radium cobalt fluoride RaCoF<sub>6</sub> [#2] by r2SCAN+U -> electron density-of-states effective mass 16 mₑ, conduction band effective density of states N<sub>c</sub> at 300 K 1.6e+21 cm^-3, ΔE to next CB (same spin) 0.38 eV, hole effective mass m<sub>h</sub>* 11 mₑ, density-of-states mass m<sub>d</sub>* for holes 16 mₑ, 300 K effective density of valence-band states N<sub>V</sub> 1.6e+21 cm^-3
barium molybdenum fluoride BaMoF<sub>5</sub> [#19] by r2SCAN+U -> electron density-of-states effective mass 3.0 mₑ, conduction band effective density of states N<sub>c</sub> at 300 K 1.3e+20 cm^-3, ΔE to next CB (same spin) 0.00 eV, energy separation to the opposite-spin conduction band minimum 0.04 eV, hole effective mass m<sub>h</sub>* 10 mₑ, density-of-states mass m<sub>d</sub>* for holes 9.8 mₑ
potassium titanium tin oxide K<sub>2</sub>Ti<sub>2</sub>Sn<sub>2</sub>O<sub>7</sub> [#164] by DFT (r2SCAN) -> electron density-of-states effective mass 2.8 mₑ, conduction band effective density of states N<sub>c</sub> at 300 K 1.2e+20 cm^-3, energy separation between the two lowest conduction bands 0.00 eV, hole effective mass m<sub>h</sub>* 0.79 mₑ, density-of-states mass m<sub>d</sub>* for holes 0.77 mₑ, 300 K effective density of valence-band states N<sub>V</sub> 1.7e+19 cm^-3
Ce2(CN2)NBr [Cmmm] by DFT (r2SCAN) -> electron density-of-states effective mass 0.70 mₑ, conduction band effective density of states N<sub>c</sub> at 300 K 1.5e+19 cm^-3, ΔE to next CB (same spin) 0.30 eV, energy separation to the opposite-spin conduction band minimum 0.26 eV, hole effective mass m<sub>h</sub>* 13 mₑ, density-of-states mass m<sub>d</sub>* for holes 5.3 mₑ
strontium silver nickel fluoride SrAgNiF<sub>6</sub> [#14] by r2SCAN+U -> electron density-of-states effective mass 6.6 mₑ, conduction band effective density of states N<sub>c</sub> at 300 K 4.2e+20 cm^-3, ΔE to next CB (same spin) 0.00 eV, energy separation to the opposite-spin conduction band minimum 3.81 eV, hole effective mass m<sub>h</sub>* 2.4 mₑ, density-of-states mass m<sub>d</sub>* for holes 2.3 mₑ
Tl<sub>2</sub>VI<sub>4</sub>Cl<sub>2</sub> [#12] by r2SCAN+U+rVV10 -> electron density-of-states effective mass 7.9 mₑ, conduction band effective density of states N<sub>c</sub> at 300 K 5.6e+20 cm^-3, ΔE to next CB (same spin) 0.01 eV, energy separation to the opposite-spin conduction band minimum 0.95 eV, hole effective mass m<sub>h</sub>* 1.3 mₑ, density-of-states mass m<sub>d</sub>* for holes 3.1 mₑ
AgClF2 [P-1] by r2SCAN+rVV10 -> electron density-of-states effective mass 7.3 mₑ, conduction band effective density of states N<sub>c</sub> at 300 K 5e+20 cm^-3, ΔE to next CB (same spin) 2.40 eV, hole effective mass m<sub>h</sub>* 9.8 mₑ, density-of-states mass m<sub>d</sub>* for holes 15 mₑ, 300 K effective density of valence-band states N<sub>V</sub> 1.5e+21 cm^-3
C18H22MgO14 [P-1] by r2SCAN+rVV10 -> electron density-of-states effective mass 2.6 mₑ, conduction band effective density of states N<sub>c</sub> at 300 K 1e+20 cm^-3, energy separation between the two lowest conduction bands 0.16 eV, hole effective mass m<sub>h</sub>* 6.4 mₑ, density-of-states mass m<sub>d</sub>* for holes 5.0 mₑ, 300 K effective density of valence-band states N<sub>V</sub> 2.8e+20 cm^-3